First-principles data

Task: estimate the r2SCAN result for V₂Ba₃O₃S₄ (P6₃).
Answer: net moment 2.00 μB/formula unit

Task: estimate the r2SCAN result for BeZnO₂ (P4₁2₁2).
Answer: magnetic moment per formula unit 0.00 μB

Task: estimate the r²SCAN+rVV10 result for Y2PdGe (Fm-3m).
Answer: net magnetic moment 0.00 μB per formula unit

Q: What does r²SCAN+rVV10 give for TiHfSe₃ (P-31m)?
A: The magnetic moment per formula unit is 0.00 μB.

Task: estimate the r²SCAN+rVV10 result for As2TeS2 (P-1).
Answer: total spin moment 0.00 μB per formula unit

Task: estimate the r2SCAN result for Pd₃Ni₈As₄ (Fm-3m).
Answer: total spin moment per formula unit 0.00 μB

Q: What does r2SCAN give for BiZr (P6₃/mmc)?
A: The net magnetic moment is 0.00 μB/formula unit.

Task: estimate the r²SCAN+rVV10 result for Bi2O(SeO3)Se (P21).
Answer: net magnetic moment per formula unit 0.00 μB

Task: estimate the r2SCAN result for VPd5 (Cmmm).
Answer: magnetic moment per formula unit 0.00 μB

Task: estimate the r²SCAN+rVV10 result for La4RhTe3 (I4132).
Answer: net moment 0.46 μB/formula unit

Task: estimate the r2SCAN result for Hf₂ScSrN₄ (Imma).
Answer: magnetic moment per formula unit 0.00 μB

Q: What does r2SCAN give for FeY (Cmcm)?
A: The net moment per formula unit is 0.00 μB.